{"formula": "Sc3S4", "sg": "Cmmm, #65", "xc": "PBEsol with the coupling to phonons", "Sommerfeld coefficient [mJ/(mol K²)]": 5.00}
{"formula": "Hf2ScN3", "sg": "P-3m1, #164", "xc": "PBEsol with the coupling to phonons", "Sommerfeld coefficient [mJ/(mol K²)]": 5.32}